Computed values

[Meep, on r2SCAN+rVV10 with the gap of HSE06] InSiTe3 in P-31m: wire-grid extinction ratio at 193 nm = 20.7 dB, wire-grid transmittance at 193 nm = 34 %
[Meep, on r2SCAN] MgIrIn5 in P4/mmm, tetragonal: wire-grid extinction ratio at 193 nm = 6.1 dB, wire-grid transmittance at 193 nm = 25 %
[Meep, on r2SCAN with the gap of HSE06] chalcopyrite ZnSiP2 in I-42d: wire-grid extinction ratio at 193 nm = 24.8 dB, wire-grid transmittance at 193 nm = 35 %
[Meep, on r2SCAN with the gap of HSE06] beta-LiGaO2: wire-grid extinction ratio at 193 nm = 6.7 dB, wire-grid transmittance at 193 nm = 64 %